Simulation summary

Mg<sub>3</sub>Ag<sub>5</sub>In [P6<sub>3</sub>/mcm, no. 193] / DFT-r2SCAN / cell volume V: 330.5 Å³ / number of atoms in the cell: 18
Ta6W5Nb [Immm] / HISS / cell volume V: 405.4 Å³ / number of formula units Z: 2
GeBiSb<sub>3</sub>Te<sub>7</sub> [P3m1, no. 156] / rev-vdW-DF2 / cell volume V: 383.8 Å³ / number of formula units Z: 1
Sr<sub>2</sub>BC<sub>2</sub>N<sub>2</sub>(CN) [Cmc2<sub>1</sub>, no. 36] / DFT-r2SCAN / cell volume V (Z = 4): 601.2 Å³
ordered Zr<sub>0.5</sub>Ti<sub>0.5</sub>O<sub>2</sub> [P2/c, no. 13] / DFT-PBEsol / cell volume V: 125.4 Å³ / number of atoms in the cell: 12
Ag3Ga2BiSe6 [C2/m] / BEEF-vdW / cell volume V (24 atoms): 554.0 Å³ / volume per atom: 23.08 Å³
ordered Ta<sub>0.5</sub>Nb<sub>0.5</sub>N [P-62m, no. 189] / DFT-r2SCAN / cell volume V (12 atoms): 129.8 Å³ / volume per atom: 10.81 Å³
HfZrV4Mo2C6 [Pm] / DFT-r2SCAN / cell volume V (14 atoms): 157.6 Å³
inverse perovskite La<sub>3</sub>InN / DFT-HSE06 / cell volume V: 135.4 Å³ / number of formula units Z: 1
CaZn<sub>2</sub> [Imma, no. 74] / HSEsol / cell volume V: 249.4 Å³ / number of atoms in the cell: 12
CdMgSe<sub>2</sub> [P4/mmm, no. 123] / DFT-HSE06 / cell volume V: 87.49 Å³ / number of formula units Z: 1
Zr3Fe2Sb3P [P63/mcm] / DFT-PBE / cell volume V (18 atoms): 347.4 Å³
Ba<sub>2</sub>HgAsSb [P2<sub>1</sub>/m, no. 11] / PET-OMat-S (machine-learned potential) / cell volume V: 379.2 Å³ / number of atoms in the cell: 10 / volume per atom: 37.92 Å³
Pb<sub>3</sub>CdSe<sub>4</sub> [R-3m, no. 166] / PET-OMat-S (machine-learned potential) / cell volume V (hexagonal axes, Z = 3): 680.4 Å³
TaNb4P5 [P-6m2] / PET-OMAD-S (machine-learned potential) / cell volume V: 155.1 Å³ / number of formula units Z: 1 / volume per atom: 15.51 Å³
VCu<sub>2</sub> [Immm, no. 71] / DFT-r2SCAN / cell volume V (6 atoms): 71.79 Å³